DFT results

At the HSE06 hybrid DFT level, KFe(SO5)(SO4) in P2_1/m shows a maximum absolute site-projected moment within Fe spheres of 3.96 μ_B and a maximum absolute site-projected moment within O spheres of 0.20 μ_B. At the r2SCAN meta-GGA level, the Rh-Ir compound Rh3Ir in Cmmm shows an ε1 at 633 nm of -36 and an imaginary part of the dielectric constant at a wavelength of 633 nm of 37. According to HSE06 hybrid DFT, tantalum nickel antimonide (Ta3Ni5Sb5) in C2 has a computed band gap of 0.76 eV. At the r2SCAN meta-GGA level, silicon on the cobalt site in full-Heusler FeCo2Ga (site fraction 1/16) shows an energy of substitution of 0.97 eV. At the r²SCAN+rVV10 level, C13H21BrMgO in P-1 shows a convex hull distance ΔE_hull of 152 meV per atom, an E_coh per atom of 4.42 eV atom⁻¹ and a density of 1.44 g/cm^3. At the r2SCAN meta-GGA level, the Zr-Ag compound Zr2Ag in Cmcm shows an unscreened Drude plasma frequency ħω_p of 3.56 eV, a smallest eigenvalue of the unscreened plasma frequency tensor of 3.20 eV, a lowest plasmon energy of 12.84 eV, a quasi-static Q_LSPR (−ε1/ε2) at 633 nm of 0.28, a solar absorptance of an opaque sample of 38 % and a luminous transmittance of a 10 nm thick film of 23 %. At the PET-OMat-S (machine-learned potential) level, Al4N3P in Cm shows a K0 of 143 GPa. At the r2SCAN meta-GGA level, strontium scandium ruthenium oxide (Sr2ScRuO6) in C2/m shows a density of 5.48 g/cm^3, a decomposition energy (negative if stable) of -70 meV per atom and an E_coh per atom of 5.87 eV atom⁻¹. According to r²SCAN+rVV10, bismuth tin selenide (Bi2Sn4Se7) in C2/m (remark: metallic, and in good metals electrons carry most of the heat) has a B/G ratio of 1.89, a longitudinal sound velocity of 3.14 km/s, a vt of 1.75 km/s, a Debye velocity of 1.95 km/s, a Debye temperature (ΘD) of 190 K and a minimum lattice thermal conductivity of 0.40 W m-1 K-1. According to r²SCAN+rVV10 with HSE06 band edges, a vacant selenium site in GeSeS in P2_1/c (at the allowed chemical potentials that minimize its formation energy) has a formation energy at the VBM for charge state +2 of 0.44 eV, a formation energy at the VBM for charge state +1 of 1.10 eV, a formation energy at the VBM for charge state 0 of 1.48 eV, a formation energy at the VBM for charge state -1 of 3.38 eV and a formation energy at the VBM for charge state -2 of 5.44 eV. According to r²SCAN + SOC, electron carriers in cesium hexaiodostannate(IV) in Fm-3m (remark: The undoped crystal's own electrons and holes change the coefficient by 10 μV/K or more up to 10¹⁸ per cm³ at 300 K, up to 10¹⁹ at 600 K and up to 10¹⁹ at 900 K, and the second set's often at heavier doping and lower temperature too. Those values hang on the gap, and on giving electrons and holes the same relaxation time. r2SCAN usually makes a gap too narrow. HSE06 gives these bands a gap of 0.64 eV) has a maximum PF/τ at room temperature of 1.9 ×10¹⁰ W/(m K² s), a maximum PF/τ at 600 K of 5.3 ×10¹⁰ W/(m K² s) and a maximum PF/τ at 900 K of 9.2 ×10¹⁰ W/(m K² s). According to r²SCAN+rVV10, an IrO2(100)/AlGaN2(100) [wurtzite (11-20)] stack (remark: this method failed a lab check: work of separation) has an interfacial work of separation of 2.53 J/m^2. According to PET-OMat-S (machine-learned potential), Ru2Ni2GeSi in P4mm has a lowest q = 0 optical phonon frequency ν_opt (minus sign if imaginary) of 114.1 cm^-1. According to r2SCAN meta-GGA, the Sr-Pd-Sn compound Sr3Pd2Sn7 in Cmmm has an electronic DOS at the Fermi energy of 0.45 per eV per atom. At the HSE06 hybrid DFT level, rubidium protactinium selenide (Rb3PaSe4) in Cmmm shows a computed band gap of 2.20 eV. According to r²SCAN with HSE06 band edges, interstitial hydrogen in potassium magnesium hydride (K2MgH4) in I4/mmm has a ZPL position for hole capture by a center of charge -1 of 2.53 eV, a relaxation energy E_rel (hole capture, initial charge -1) of 1.41 eV, a peak emission energy Eem for hole capture at charge -1 (if radiative) of 1.12 eV and a free-to-bound emission linewidth at room temperature (hole capture in charge state -1) of 0.73 eV. According to r2SCAN meta-GGA, the Sr-Y-Au compound SrY4Au5 in P4/mmm has an average atomic basin volume of strontium from Bader analysis of 19.7 Å3, an average atomic basin volume of yttrium from Bader analysis of 15.6 Å3 and an average atomic basin volume of gold from Bader analysis of 31.4 Å3. At the r2SCAN meta-GGA level, Sr2Al2SiO7 in P2_1 shows an εs of 7.6. According to r²SCAN + SOC, electron carriers in ScSb3S6 in P2_1/m (remark: The undoped crystal's own electrons and holes change the coefficient by 10 μV/K or more up to 10¹⁸ per cm³ at 900 K, and the second set's often at heavier doping and lower temperature too. Those values hang on the gap, and on giving electrons and holes the same relaxation time. r2SCAN usually makes a gap too narrow. HSE06 gives these bands a gap of 1.38 eV) has a maximum PF/τ at room temperature of 5.6 ×10¹⁰ W/(m K² s), a maximum PF/τ at 600 K of 11 ×10¹⁰ W/(m K² s) and a maximum PF/τ at 900 K of 15 ×10¹⁰ W/(m K² s). At the r2SCAN meta-GGA level, BaCuZn4 in C2/m shows a product of resistivity and electron mean free path along the least favourable axis of 22.9 ×10⁻¹⁶ Ω m². At the r²SCAN+rVV10 shifted to the HSE06 gap level, barium silver phosphide (BaAgP) in P2_13 shows a refractive index in the long-wavelength limit of 3.24, an ε_inf of 10.5, an index of refraction n for 589 nm light of 3.37, a photon energy at which the direct absorption coefficient reaches 1 μm⁻¹ of 1.75 eV, a computed blueshift of the absorption onset from the bandgap of 0.29 eV and a photon energy at which the direct absorption coefficient reaches 10 μm⁻¹ of 1.79 eV. According to r²SCAN+rVV10, BaTaNbS6 in P3 has an average atomic basin volume of barium from Bader analysis of 27.2 Å3, an average atomic basin volume of tantalum from Bader analysis of 12.1 Å3, an average atomic basin volume of niobium from Bader analysis of 12.2 Å3 and an average atomic basin volume of sulfur from Bader analysis of 27.9 Å3. At the r2SCAN meta-GGA level, zinc silicon nitride in I-42d (under 3 GPa pressure) shows an isotropic average of the lattice thermal conductivity tensor at room temperature of 60.04 W m-1 K-1, a κL perpendicular to c at room temperature of 58.85 W m-1 K-1, a phonon thermal conductivity along the c-axis at room temperature of 62.44 W m-1 K-1 and a lattice thermal conductivity (κxx + κyy + κzz)/3 at room temperature with one isotope per element of 63.45 W m-1 K-1. At the r2SCAN meta-GGA level, CaAsS3 in P2_1/c shows a maximum polar LO phonon wavenumber of 461 cm^-1. According to r2SCAN meta-GGA, Zr3Zn in P4/mmm has a second-order elastic constant C11 of 147 GPa, a second-order elastic constant C12 of 63.9 GPa, a second-order elastic constant C13 of 89.4 GPa, a second-order elastic constant C33 of 117 GPa, a second-order elastic constant C44 of 71.8 GPa and a second-order elastic constant C66 of 36.1 GPa. According to a study of an altermagnet's splitting in HSE06 (with r²SCAN+U's k-mesh correction), perovskite dysprosium orthochromite (remark: from a coarse k-mesh) has a mean AM spin splitting at the HSE06 level of 0.020 eV. According to r2SCAN meta-GGA, the Ba-Ag-Ga compound BaAg2Ga in R-3m has a density of 6.609 g/cm^3, a mean nearest-neighbor separation of 2.879 Å, a lattice parameter a of 4.627 Å, a c-axis length of 17.18 Å and an average distance from Ag to its 6 nearest neighbors of 2.785 Å. At the r2SCAN meta-GGA level, the Ta-Nb-Pt compound TaNbPt2 in Cmmm shows an electron–phonon mass-enhancement parameter λ of 0.33, a share of the total EPC constant due to the three lowest-frequency phonon branches of 27 %, a superconducting critical temperature Tc of 0.00 K, a superconducting Tc from anisotropic theory of 0.13 K, a Sommerfeld constant γ including the electron-phonon factor (1 + λ) of 6.6 mJ/(K² mol of formula units) and a spin-summed Fermi-level DOS of 0.53 per eV per atom. At the r2SCAN meta-GGA level, nitrogen on the selenium site in 2H-tungsten(IV) selenide (remark: at or just beyond a band edge in HSE06) shows a (1+/0) level relative to the valence band maximum of -0.10 eV. According to r2SCAN meta-GGA, Mg3Pt2Al in Fd-3m has a reflectivity for light of wavelength 450 nm of 54 %, a reflectivity for light of wavelength 550 nm of 58 %, a reflectivity for light of wavelength 633 nm of 59 % and a reflectivity for light of wavelength 650 nm of 60 %. At the HSE06 + SOC level, AgAuTeSe3 in P2_1/m shows an intrinsic Seebeck coefficient at room temperature of 2 μV/K, an intrinsic Seebeck coefficient at 600 K of 10 μV/K and an intrinsic Seebeck coefficient at 900 K of 4 μV/K. According to HSE06 hybrid DFT, palladium nickel germanide (PdNiGe2) in P2_1/m (-1.2% uniaxial strain parallel to [001]) has a mean atomic volume of 14.6 Å³ per atom.